First-principles data

| crystal | symmetry | functional | reflectivity at 450 nm [%] | reflectivity at 550 nm [%] | reflectivity at 633 nm [%] | reflectivity at 650 nm [%] |
|---|---|---|---|---|---|---|
| Mg3NiIn | C2/m | r2SCAN meta-GGA | 69 | 67 | 67 | 68 |